DFT results

orthorhombic AlIn₂Pd₃Zr₃ (Amm2)
functional: DFT (r2SCAN)
formation energy per atom: -0.7 eV per atom

tetragonal Fe₅Ta₄Sc (P4/mmm)
functional: DFT (PBEsol)
formation energy per atom: -0.2 eV per atom

monoclinic Zn₃Ir₂Sr₄ (C2/m)
functional: DFT (r2SCAN)
formation energy per atom: -0.3 eV per atom

orthorhombic Ga₃ZnSc₄ (Amm2)
functional: DFT (r2SCAN)
formation energy per atom: -0.6 eV per atom

triclinic FeCuP₂O₇ (P1)
functional: r2SCAN+U
formation energy per atom: -2.1 eV per atom

monoclinic AgPtRh (P2/c), 2/2 SL
functional: rMS-RPBEl
formation energy per atom: 0.1 eV per atom

rhombohedral GaZnCuSr (R3m)
functional: DFT (r2SCAN)
formation energy per atom: -0.3 eV per atom

monoclinic AlB₃N₂P₂ (Cm), 2D slab, layer count 1
functional: SevenNet-0+D3(BJ) (machine-learned potential)
formation energy per atom: -0.3 eV per atom

orthorhombic VK₃Te₂Se₂ (Fmm2)
functional: r2SCAN+rVV10
formation energy per atom: -1.1 eV per atom

tetragonal TiYO (P4/nmm)
functional: DFT (LDA)
remark: doubtful: it includes the strain energy of another functional's geometry
formation energy per atom: -2.1 eV per atom

orthorhombic Sn₄Co (Ccce)
functional: MACE-MPA-0 (machine-learned potential)
formation energy per atom: -0.1 eV per atom

hexagonal Pd₇Ru (P6₃/mmc)
functional: DFT (r2SCAN)
formation energy per atom: 0.1 eV per atom

monoclinic Ir₈Sc₇K₁₅O₃₀ (C2/m)
functional: hybrid DFT (HSE06)
formation energy per atom: -1.9 eV per atom

monoclinic InY₂Na₃O₆ (C2/m)
functional: DFT (r2SCAN)
formation energy per atom: -2.6 eV per atom

orthorhombic Zn₄Sr₉LiSb₉ (Pmc2₁), spin polarization neglected
functional: r2SCAN+rVV10
formation energy per atom: -1.0 eV per atom

tetragonal Zr₂HfMgC (P4/mmm)
functional: DFT (r2SCAN)
formation energy per atom: -0.4 eV per atom

TiCo4Al3 (I4/mmm)
functional: SevenNet-l3i5 (machine-learned potential)
formation energy per atom: -0.6 eV per atom

Ta3PbC (Cmcm)
functional: SOGGA11
formation energy per atom: -0.3 eV per atom

cubic ZnRhNiHf (F4̄3m)
functional: DFT (r2SCAN)
formation energy per atom: -0.6 eV per atom

r-boron monosulfide
functional: rev-vdW-DF2
formation energy per atom: -0.5 eV per atom

monoclinic Ir₅Ti₆Ge (C2/m)
functional: DFT (r2SCAN)
formation energy per atom: -0.9 eV per atom

monoclinic SnZnCu₂TeSe₃ (Cm)
functional: DFT (r2SCAN)
formation energy per atom: -0.4 eV per atom

Au2Sn (Fm-3m)
functional: RPA@r2SCAN
formation energy per atom: 0.1 eV per atom

monoclinic MoFeLaSrO₆ (P2₁/m)
functional: r2SCAN+U
formation energy per atom: -2.7 eV per atom

CaGaAlSe3Te (P1)
functional: DFT (LDA)
remark: doubtful: it includes the strain energy of another functional's geometry
formation energy per atom: -0.9 eV per atom

L21 AlCuAu₂
functional: DFT (r2SCAN)
formation energy per atom: -0.3 eV per atom

TmZnAl (P63/mmc)
functional: DFT (r2SCAN)
formation energy per atom: -0.5 eV per atom

trigonal potassium hexafluorostannate (P3̄m1)
functional: DFT (r2SCAN)
formation energy per atom: -3.0 eV per atom

Cs3RbTl2Br6 (C2/m)
functional: r2SCAN+rVV10
formation energy per atom: -1.6 eV per atom

monoclinic ScSrO₂ (P2₁/m)
functional: DFT (r2SCAN)
formation energy per atom: -3.1 eV per atom

LaFe2Al10 (Cmcm)
functional: DFT (r2SCAN)
formation energy per atom: -0.3 eV per atom

tetragonal PdCuAgBr₆ (P4₂nm)
functional: r2SCAN+rVV10
formation energy per atom: -0.4 eV per atom